Q: What does r²SCAN give for zinc scandium oxide (Zn2Sc2O5) in R3m?
A: The κ_L along the highest-κ direction at room temperature (r2SCAN, BTE) is 11.79 W/mK and the ratio of lattice thermal conductivity to coefficient of linear thermal expansion at room temperature (r2SCAN) is 1.81 MW/m.

Task: estimate the r²SCAN result for CaAs2O6 in P-31m.
Answer: κ_L along the highest-κ direction at room temperature (r2SCAN, BTE) 21.76 W/mK and increase in κ_L from natural abundance to isotopically pure at room temperature in r2SCAN 0.9 %